DFT results

Sc$_{5}$HfN$_{5}$ (space group C2/m) was studied in r²SCAN, where its total magnetic moment per atom equals 0.00 μ_B/atom.
Within GGA-PBEsol, zinc-blende InP (space group F-43m) (-2.25% biaxial strain in the (110) plane) is found to have a calculated energy gap of 0.58 eV. Measurements on unstrained InP (F-43m) find a band gap of 1.35 eV (300 K).
Ca$_{5}$Cu$_{2}$Ir$_{2}$O$_{12}$ (space group P1) was studied in r²SCAN, where its modulus of rigidity (G) equals 45.3 GPa, its elastic modulus (E) equals 118 GPa, its Poisson's ratio ν equals 0.30, its ρ equals 5.59 g/cm^3, its bulk modulus (K) equals 99.2 GPa and its A^U equals 0.60.
MgMn$_{2}$(PO$_{4}$)$_{2}$ (space group P$\bar{1}$) was studied in r²SCAN+U, where its highest magnetic moment on any atom equals 4.21 μ_B, its saturation magnetisation μ_0M_s equals 0.00 T and its energy change from FM to the most stable non-FM ordering equals -4 meV per magnetic atom.
Within HSE, Al4CO4 (space group Cmc21) is found to have a calculated energy gap of 5.18 eV.
Within GGA-PBEsol, ordered MgSe$_{0.5}$Te$_{0.5}$ (space group P4/mmm) (remark: doubtful) is found to have a hole effective mass (harmonic mean over directions) of 0.314 m_0.
Within r²SCAN+rVV10, Cd$_{3}$BeTe$_{4}$ (space group R3m) is found to have an average volume per atom of 31.5 Å^3/atom.
ZrTi$_{2}$Ni$_{3}$PdAs$_{4}$ (space group Pm) was studied in r²SCAN, where its Zr 4d projected DOS at the Fermi level (states/eV per Zr atom) equals 0.18, its Ti 3d projected DOS at the Fermi level (states/eV per Ti atom) equals 0.36, its Ni 3d projected DOS at the Fermi level (states/eV per Ni atom) equals 0.16, its Pd 4d projected DOS at the Fermi level (states/eV per Pd atom) equals 0.065, its As 4s projected DOS at the Fermi level (states/eV per As atom) equals 0.003 and its As 4p projected DOS at the Fermi level (states/eV per As atom) equals 0.063.
Within PBEsol+SOC, PdCoNi4 (space group Pmmm) is found to have a total magnetic moment per atom of 0.77 μ_B/atom.
Within r²SCAN, La$_{2}$Y$_{2}$Co (space group C2/m) is found to have a C46 of 5.0 GPa.
Within r²SCAN+rVV10, ZrAt2 (space group P21/m) is found to have a calculated energy gap of 0.25 eV.
Within r²SCAN, LaRh$_{2}$Zn$_{9}$ (space group I4$_{1}$/amd) is found to have a modulus of rigidity (G) of 39.6 GPa, an elastic modulus (E) of 106 GPa, a Poisson's ratio ν of 0.33, a ρ of 8.17 g/cm^3, a bulk modulus (K) of 107 GPa and an A^U of 0.28.